First-principles data

DFT (r2SCAN) run on hexagonal Ag3CsF9 (#191) finished: mass density = 4.64 g/cm³, energy above the lowest-energy combination of other phases = 24 meV atom⁻¹, cohesive energy per atom = 2.85 eV/atom, total density of states (TDOS) at E_F = 0.15 per eV per atom
r2SCAN+U run on monoclinic HfO9V3 (#9) finished: specific capacity Q at full Li insertion = 56 mAh/g
DFT (r2SCAN) run on orthorhombic LaPdPt (#63) finished: average interband ε₂ between 800 and 2500 nm = 27
r2SCAN+rVV10 run on Nb2B3 (010)/HfSiO4 (100) interface finished: minimum distance across the interface d_min = 2.33 angstrom, interface dipole Δ = 0.50 eV